Calculated properties

| Formula | Space group | Theory | Unit-cell volume [Å³] | Number of atoms in the cell |
|---|---|---|---|---|
| V4Ir6AlIn | I4/mmm | GGA-PBEsol | 336.0 | 24 |